{"formula": "NaTa(BO3)2", "sg": "R-3c", "case": "temperature: 300", "xc": "DFT-r2SCAN", "r2SCAN BTE lattice thermal conductivity along c at room temperature [W m⁻¹ K⁻¹]": 2.21}